compound, symmetry, method, result
tetragonal MgSr3Te4, "P4/mmm, No. 123", r²SCAN+rVV10, unit cell volume (Z = 1) 277.0 Å³
tetragonal In2Ir2Ca, "I4/mmm, No. 139", TPSS, unit cell volume (10 atoms) 218.2 Å³
rhombohedral Hf4C3N, "R-3m, No. 166", PET-OMat-S (machine-learned potential), cell volume (hexagonal axes) 296.1 Å³; number of atoms in the cell 24
ScCu4Al, Cmmm, DFT-r2SCAN, volume of the unit cell 169.7 Å³; number of formula units Z 2